DFT results

[PBEsol, with HSE06's band energies] ordered Hg0.25Zn0.75S (P-43m), carriers: electrons: μe (best axis, full e–ph matrix elements) = 410 cm²/(V s), product of the electron mobility and the 3/2 power of the relative DOS effective mass = 31 cm²/(V s), τm (electrons) = 44 fs, thermopower magnitude at an electron density of 10¹⁸ cm⁻³ from the same model = 240 uV/K, acoustic-mode share of the resistance to electron transport, to the nearest 5 percent = 0.00 %, m*_DOS (electrons, HSE06 bands) = 0.18 m0